DFT results

| compound | space group | case | functional | longest Te bond length in the first coordination shell [Å] | out-of-plane strain normal to (001) [%] |
|---|---|---|---|---|---|
| Al5Sb3Te3 | Pmm2 | +1.5% biaxial strain in the (001) plane | HSE06 | 2.706 | -1.290 |